Calculated properties

At the r2SCAN+rVV10 level, P-3m1 Ta2C(10-10) on Fd-3m LaNi2(100), fit 4 shows a work of separation W_sep of 3.68 J/m^2, a shortest distance across the interface of 2.47 angstrom and a Φ(Ta2C) − Φ(LaNi2) of 1.49 eV.
According to r2SCAN+rVV10, a BaNb4O6(100) (P4/mmm)/MoP(10-11) (P-6m2) junction has a work of separation W_sep of 3.27 J/m^2, a shortest distance across the interface of 2.28 angstrom and a Φ(BaNb4O6) − Φ(MoP) of -1.06 eV.
According to r2SCAN+rVV10, I4/mmm OsAl2(110) on R-3c Al2O3(01-12), fit 2 has a work of separation W_sep of 1.53 J/m^2, a shortest distance across the interface of 1.91 angstrom and a potential step due to the interface dipole of 0.596 eV.
According to r2SCAN+rVV10, a Sn(110) (I41/amd)/Y5Si3(10-10) (P63/mcm) junction has a work of separation W_sep of 2.33 J/m^2, a shortest distance across the interface of 2.69 angstrom and a Φ(Sn) − Φ(Y5Si3) of 1.57 eV.
According to r2SCAN+rVV10, Pm-3m ScRh3(100) on Fm-3m Rh(100), fit 2 has a work of separation W_sep of 5.78 J/m^2, a shortest distance across the interface of 2.65 angstrom and a Φ(ScRh3) − Φ(Rh) of -0.228 eV.
At the r2SCAN+rVV10 level, a NdSe(100) (Fm-3m)/Ag2BaS2(10-11) (P-3m1) junction (remark: this method failed a lab check: work of separation) shows a work of separation W_sep of 0.88 J/m^2.
At the r2SCAN+rVV10 level, Fm-3m Rh(111) on F-43m AlAs(111)A (remark: this method failed a lab check: work of separation) shows a work of separation W_sep of 2.87 J/m^2.
According to r2SCAN+rVV10, a Ta2C(01-11) (P-3m1)/BaMoO3(110) (Pm-3m) junction has a work of separation W_sep of 2.53 J/m^2, a shortest distance across the interface of 2.01 angstrom and a Φ(Ta2C) − Φ(BaMoO3) of 1.12 eV.
At the r2SCAN+rVV10 level, a MgRh2O4(110) (Fd-3m)/ZrS3(001) (P21/m) junction shows a work of separation W_sep of 1.05 J/m^2, a shortest distance across the interface of 2.17 angstrom and a potential step due to the interface dipole of 0.03 eV.
At the r2SCAN+rVV10 level, a CaCN2(01-12) (R-3m)/Cu2O(110) (Pn-3m) junction shows a work of separation W_sep of 1.09 J/m^2, a shortest distance across the interface of 1.88 angstrom and a potential step due to the interface dipole of -0.83 eV.
According to r2SCAN+rVV10, a SrAg5(11-21) (P6/mmm)/Si2N2O(110) (Cmc21) junction (remark: this method failed a lab check: work of separation) has a work of separation W_sep of 1.74 J/m^2.
At the r2SCAN+rVV10 level, an InGaAs2(100) (P-4m2) [zincblende (110)]/Te3SeO8(001) (P-1) junction shows a work of separation W_sep of 0.23 J/m^2, a shortest distance across the interface of 2.25 angstrom and a potential step due to the interface dipole of 0.74 eV.